r2SCAN gives As2 O8 Sr1 Zn2 (space group P2_1/c, No. 14) an occupation n_3d per Zn atom of 9.9, a centroid of the occupied Zn 3d PDOS (E_VBM = 0) of -3.72 eV, an occupation n_4s per As atom of 0.5, a centroid of the occupied As 4s PDOS (E_VBM = 0) of -8.28 eV, an occupation n_4p per As atom of 1.2 and a centroid of the occupied As 4p PDOS (E_VBM = 0) of -4.49 eV.
r2SCAN+rVV10 gives Sr3Hg2Sb4 (space group C2/m) an occupation n_5d per Hg atom of 9.9, a centre of gravity of the occupied Hg 5d states with respect to the Fermi energy of -7.52 eV, an occupation n_5s per Sb atom of 1.8, a centre of gravity of the occupied Sb 5s states with respect to the Fermi energy of -9.17 eV, an occupation n_5p per Sb atom of 4.4 and a centre of gravity of the occupied Sb 5p states with respect to the Fermi energy of -2.20 eV.
r2SCAN gives intermetallic NiPtZnAl (space group F-43m, No. 216) an occupation n_3d per Ni atom of 9.0, a centre of gravity of the occupied Ni 3d states with respect to the Fermi energy of -1.85 eV, an occupation n_5d per Pt atom of 9.2, a centre of gravity of the occupied Pt 5d states with respect to the Fermi energy of -4.33 eV, an occupation n_3d per Zn atom of 10 and a centre of gravity of the occupied Zn 3d states with respect to the Fermi energy of -7.75 eV.
r2SCAN+rVV10 gives Cd4MnTe5 (space group I-4) an occupation n_4d per Cd atom of 10, a centroid of the occupied Cd 4d PDOS (E_VBM = 0) of -8.30 eV, an occupation n_3d per Mn atom of 5.4, a centroid of the occupied Mn 3d PDOS (E_VBM = 0) of -2.92 eV, an occupation n_5s per Te atom of 1.9 and a centroid of the occupied Te 5s PDOS (E_VBM = 0) of -10.78 eV.
r2SCAN gives Sc5Zr5Ga6 (space group Amm2) an occupation n_3d per Sc atom of 1.8, a centre of gravity of the occupied Sc 3d states with respect to the Fermi energy of -1.33 eV, an occupation n_4d per Zr atom of 2.9, a centre of gravity of the occupied Zr 4d states with respect to the Fermi energy of -1.26 eV, an occupation n_4s per Ga atom of 1.2 and a centre of gravity of the occupied Ga 4s states with respect to the Fermi energy of -6.18 eV.
r2SCAN gives Ba1 F1 H1 O1 (space group Pmn2_1, No. 31) an occupation n_2p per F atom of 5.8 and a centroid of the occupied F 2p PDOS (E_VBM = 0) of -2.30 eV.
r2SCAN predicts that LaRh4B4 (lanthanum rhodium boride) (space group P4_2/n, No. 86) has an occupation n_5d per La atom of 2.0, a centre of gravity of the occupied La 5d states with respect to the Fermi energy of -3.30 eV, an occupation n_4f per La atom of 0.2, a centre of gravity of the occupied La 4f states with respect to the Fermi energy of -2.38 eV, an occupation n_4d per Rh atom of 8.1 and a centre of gravity of the occupied Rh 4d states with respect to the Fermi energy of -3.53 eV.
r2SCAN predicts that Al3 Nb1 O14 Si2 Sr3 (space group P321, No. 150) has an occupation n_3p per Al atom of 0.7, a centroid of the occupied Al 3p PDOS (E_VBM = 0) of -3.37 eV, an occupation n_4d per Nb atom of 2.5, a centroid of the occupied Nb 4d PDOS (E_VBM = 0) of -3.37 eV, an occupation n_3p per Si atom of 0.9 and a centroid of the occupied Si 3p PDOS (E_VBM = 0) of -3.87 eV.
r2SCAN predicts that intermetallic Rh3Sn (space group I4/mmm, No. 139) has an occupation n_4d per Rh atom of 8.3, a centre of gravity of the occupied Rh 4d states with respect to the Fermi energy of -2.67 eV, an occupation n_5s per Sn atom of 1.3, a centre of gravity of the occupied Sn 5s states with respect to the Fermi energy of -8.59 eV, an occupation n_5p per Sn atom of 2.6 and a centre of gravity of the occupied Sn 5p states with respect to the Fermi energy of -4.39 eV.
r2SCAN+rVV10 predicts that Sb3AsTe6 (space group P21/m) has an occupation n_5s per Sb atom of 1.9, a centroid of the occupied Sb 5s PDOS (E_VBM = 0) of -8.95 eV, an occupation n_5p per Sb atom of 2.8, a centroid of the occupied Sb 5p PDOS (E_VBM = 0) of -3.89 eV, an occupation n_4s per As atom of 1.9 and a centroid of the occupied As 4s PDOS (E_VBM = 0) of -11.07 eV.
r2SCAN predicts that intermetallic Au10Zn2Bi (space group Fmmm, No. 69) has an occupation n_5d per Au atom of 9.8, a centre of gravity of the occupied Au 5d states with respect to the Fermi energy of -4.32 eV, an occupation n_3d per Zn atom of 10, a centre of gravity of the occupied Zn 3d states with respect to the Fermi energy of -7.73 eV, an occupation n_6s per Bi atom of 2.0 and a centre of gravity of the occupied Bi 6s states with respect to the Fermi energy of -11.13 eV.
r2SCAN gives Ca2Pt4InSi3 (space group P-4m2) an occupation n_5d per Pt atom of 9.1, a centre of gravity of the occupied Pt 5d states with respect to the Fermi energy of -4.04 eV, an occupation n_5s per In atom of 1.2, a centre of gravity of the occupied In 5s states with respect to the Fermi energy of -6.36 eV, an occupation n_5p per In atom of 2.3 and a centre of gravity of the occupied In 5p states with respect to the Fermi energy of -3.93 eV.
r2SCAN gives La2CuZn3Al4 (space group P-4m2) an occupation n_5d per La atom of 2.5, a centre of gravity of the occupied La 5d states with respect to the Fermi energy of -2.01 eV, an occupation n_4f per La atom of 0.1, a centre of gravity of the occupied La 4f states with respect to the Fermi energy of -1.58 eV, an occupation n_3d per Cu atom of 9.7 and a centre of gravity of the occupied Cu 3d states with respect to the Fermi energy of -3.18 eV.
r2SCAN predicts that RbPaWO6 (rubidium protactinium tungsten oxide) (space group Imma, No. 74) has an occupation n_5d per W atom of 3.0, a centroid of the occupied W 5d PDOS (E_VBM = 0) of -4.35 eV, an occupation n_2p per O atom of 4.7 and a centroid of the occupied O 2p PDOS (E_VBM = 0) of -2.24 eV.
r2SCAN gives Ba2CrH7 (barium chromium hydride) (space group C2/c, No. 15) an occupation n_5p per Ba atom of 6.0, a centroid of the occupied Ba 5p PDOS (E_VBM = 0) of -11.45 eV, an occupation n_3d per Cr atom of 4.9, a centroid of the occupied Cr 3d PDOS (E_VBM = 0) of -0.81 eV, an occupation n_1s per H atom of 1.5 and a centroid of the occupied H 1s PDOS (E_VBM = 0) of -1.56 eV.
r2SCAN+rVV10 predicts that Cl4 S2 Tl1 (space group P1, No. 1) has an occupation n_6s per Tl atom of 1.5, a centroid of the occupied Tl 6s PDOS (E_VBM = 0) of -4.07 eV, an occupation n_6p per Tl atom of 1.0, an occupation n_3p per S atom of 3.8, an occupation n_3p per Cl atom of 5.3 and a centroid of the occupied Cl 3p PDOS (E_VBM = 0) of -1.99 eV.
r2SCAN gives intermetallic NbCoRhPt (space group Pmmm, No. 47) an occupation n_4d per Nb atom of 4.1, a centre of gravity of the occupied Nb 4d states with respect to the Fermi energy of -3.53 eV, an occupation n_3d per Co atom of 7.7, a centre of gravity of the occupied Co 3d states with respect to the Fermi energy of -2.32 eV, an occupation n_4d per Rh atom of 8.3 and a centre of gravity of the occupied Rh 4d states with respect to the Fermi energy of -3.27 eV.
r2SCAN predicts that Cu1 F1 O3 P1 (space group P-1, No. 2) has an occupation n_3d per Cu atom of 9.2, a centroid of the occupied Cu 3d PDOS (E_VBM = 0) of -1.85 eV, an occupation n_3p per P atom of 1.0, a centroid of the occupied P 3p PDOS (E_VBM = 0) of -6.02 eV, an occupation n_2p per O atom of 5.1 and a centroid of the occupied O 2p PDOS (E_VBM = 0) of -3.65 eV.
r2SCAN gives K3LuSb2O6 (space group P-3m1) an occupation n_3p per K atom of 6.0, a centroid of the occupied K 3p PDOS (E_VBM = 0) of -12.47 eV, an occupation n_5d per Lu atom of 1.3, a centroid of the occupied Lu 5d PDOS (E_VBM = 0) of -2.79 eV, an occupation n_4f per Lu atom of 14 and a centroid of the occupied Lu 4f PDOS (E_VBM = 0) of -2.07 eV.
r2SCAN+rVV10 predicts that Au1 Cl2 Cs1 I2 (space group P2_1/c, No. 14) has an occupation n_5p per Cs atom of 6.0, a centroid of the occupied Cs 5p PDOS (E_VBM = 0) of -6.99 eV, an occupation n_5d per Au atom of 9.3, a centroid of the occupied Au 5d PDOS (E_VBM = 0) of -4.00 eV, an occupation n_5p per I atom of 5.3 and a centroid of the occupied I 5p PDOS (E_VBM = 0) of -1.16 eV.
r2SCAN gives La4IrSi3 (lanthanum iridium silicide) (space group Pmm2, No. 25) an occupation n_3p per Si atom of 2.8 and a centre of gravity of the occupied Si 3p states with respect to the Fermi energy of -2.70 eV.
r2SCAN gives Mg2Ga5Al2 (space group P-1) an occupation n_4s per Ga atom of 1.3, a centre of gravity of the occupied Ga 4s states with respect to the Fermi energy of -5.67 eV, an occupation n_4p per Ga atom of 2.2, a centre of gravity of the occupied Ga 4p states with respect to the Fermi energy of -3.51 eV, an occupation n_3p per Al atom of 2.1 and a centre of gravity of the occupied Al 3p states with respect to the Fermi energy of -4.09 eV.
r2SCAN gives intermetallic Sr2PdAl2 (space group C2/c, No. 15) an occupation n_4d per Pd atom of 9.5, a centre of gravity of the occupied Pd 4d states with respect to the Fermi energy of -3.46 eV, an occupation n_3p per Al atom of 2.7 and a centre of gravity of the occupied Al 3p states with respect to the Fermi energy of -1.91 eV.
r2SCAN+rVV10 gives MnTi2S6 (manganese titanium sulfide) (space group P-3m1, No. 164) an occupation n_3d per Mn atom of 5.2, a centroid of the occupied Mn 3d PDOS (E_VBM = 0) of -3.69 eV, an occupation n_3d per Ti atom of 2.6, an occupation n_3p per S atom of 4.5 and a centroid of the occupied S 3p PDOS (E_VBM = 0) of -3.11 eV.